compound, space group, method, result
Na3MnSiO4(CO3), P2_1/m, r2SCAN+U, Mn 3d orbital occupancy per atom 4.9; occupied Mn 3d band center relative to the valence band maximum -3.32 eV; Si 3p orbital occupancy per atom 0.9; occupied Si 3p band center relative to the valence band maximum -4.30 eV; C 2p orbital occupancy per atom 1.4; occupied C 2p band center relative to the valence band maximum -6.68 eV
Sr6PdP2N, P2_1/c, r2SCAN+rVV10, Pd 4d orbital occupancy per atom 9.8; occupied Pd 4d band center relative to the valence band maximum -2.92 eV; P 3p orbital occupancy per atom 4.9; occupied P 3p band center relative to the valence band maximum -2.24 eV; N 2p orbital occupancy per atom 4.8; occupied N 2p band center relative to the valence band maximum -2.04 eV